{"formula": "PtFeTe4", "sg": "P2/m", "xc": "r²SCAN+rVV10", "layer thickness between outermost nuclei [Å]": 2.91, "layer spacing in the crystal [Å]": 5.47, "shortest contact between layers [Å]": 3.55}